Calculated properties

Within PBE0, monoclinic KHCO₃ (#14) is found to have a cell volume V (24 atoms) of 316.8 Å³. Within PET-OMat-S (machine-learned potential), HfNbMnFe (F-43m) is found to have a cell volume V (16 atoms) of 238.4 Å³ and a volume per atom of 14.90 Å³. Co₄Al₃Si (#123) was studied in r²SCAN, where its cell volume V (Z = 1) equals 88.73 Å³. W₂Ni₃Ir₄ (#12) was studied in r²SCAN, where its cell volume V equals 240.3 Å³ and its number of formula units Z equals 2. Within GGA-PBEsol, ScHf3N (Pmn21) is found to have a cell volume V (Z = 2) of 181.3 Å³ and a volume per atom of 18.13 Å³. CrP (#62) was studied in r²SCAN, where its cell volume V (8 atoms) equals 111.4 Å³. Within GGA-PBEsol, Ti₅Se₄ (#87) is found to have a cell volume V of 315.3 Å³ and a number of formula units Z of 2. Within GGA-PBE, Mg₄SnSiO₈ (#216) is found to have a cell volume V of 599.7 Å³ and a number of formula units Z of 4. Within GGA-PBE, Cd₃PbSe₄ (#221) is found to have a cell volume V (8 atoms) of 202.2 Å³. HfZr₃S₈ (#115) was studied in GGA-PBEsol, where its cell volume V equals 239.2 Å³ and its number of formula units Z equals 1. CsMg₄PAs₂ (#123) was studied in DFT-LDA, where its cell volume V (Z = 1) equals 197.1 Å³. NiAgCu₂ (#119) was studied in r²SCAN, where its cell volume V equals 101.1 Å³ and its number of atoms in the cell equals 8. SnGe₃ (#8) was studied in r²SCAN, where its cell volume V equals 411.5 Å³ and its number of formula units Z equals 4. Within r²SCAN-L, Cr₄BC (#97) is found to have a cell volume V (Z = 2) of 108.4 Å³. HfZrC (C2/m) was studied in GGA-PBEsol, where its cell volume V equals 196.1 Å³, its number of atoms in the cell equals 12 and its volume per atom equals 16.34 Å³. Within r²SCAN, Ca₆WMoO₁₂ (#2) is found to have a cell volume V of 256.2 Å³, a number of formula units Z of 1 and a volume per atom of 12.81 Å³. Ag5Fe3Al2S10 (C2) was studied in r²SCAN, where its cell volume V equals 840.4 Å³, its number of formula units Z equals 2 and its volume per atom equals 21.01 Å³. Within r²SCAN+rVV10, (H₃O)₃(N₂O₅)(NO₃)₃ (#1) is found to have a cell volume V of 315.3 Å³ and a number of formula units Z of 1. Co₅Rh (#25) was studied in GGA-PBE, where its cell volume V equals 138.8 Å³, its number of formula units Z equals 2 and its volume per atom equals 11.57 Å³. Within r²SCAN, Li₃PuS₃ (#148) is found to have a cell volume V (hexagonal axes, 42 atoms) of 847.6 Å³. Ba₄N₂FCl (#166) was studied in PET-MAD-S 1.6 (machine-learned potential), where its cell volume V (hexagonal axes) equals 611.0 Å³, its number of formula units Z equals 3 and its volume per atom equals 25.46 Å³. Within GGA-PBEsol, HfNbCN (#156) is found to have a cell volume V (4 atoms) of 44.92 Å³. SrRu₂As₂ (#139) was studied in optB88-vdW, where its cell volume V (10 atoms) equals 202.4 Å³. AgCuIn₂Se₄ (#121) was studied in r²SCAN, where its cell volume V equals 419.3 Å³ and its number of atoms in the cell equals 16. AcTaS4 (I41/amd) was studied in r²SCAN+rVV10, where its cell volume V equals 714.0 Å³, its number of formula units Z equals 4 and its volume per atom equals 29.75 Å³. wurtzite BeSe was studied in r²SCAN+rVV10, where its cell volume V equals 68.68 Å³ and its number of atoms in the cell equals 4. LiPd₂Sn (#225) was studied in r²SCAN+rVV10, where its cell volume V equals 246.5 Å³ and its number of atoms in the cell equals 16. Sc₂MnGaC (#12) was studied in GGA-PBEsol, where its cell volume V (10 atoms) equals 147.1 Å³ and its volume per atom equals 14.71 Å³. Within r²SCAN+U, FeO (#71) is found to have a cell volume V (Z = 2) of 40.84 Å³ and a volume per atom of 10.21 Å³. Na₂LiNi₃O₆ (#2) was studied in r²SCAN+U, where its cell volume V (Z = 1) equals 112.9 Å³. Within r²SCAN, KRhS2 (R-3m) is found to have a cell volume V (hexagonal axes, 12 atoms) of 240.5 Å³ and a volume per atom of 20.04 Å³. Within HSE, Al₆C₃N₂ (#166) is found to have a cell volume V (hexagonal axes) of 368.5 Å³, a number of atoms in the cell of 33 and a volume per atom of 11.17 Å³.